PBEsol run on Sc4AsTe3 (Cmmm) finished: unit cell volume (16 atoms) = 373.6 Å³
vdW-DF2 run on MoVN2 (P-6) finished: unit cell volume (Z = 3) = 120.5 Å³, volume per atom = 10.04 Å³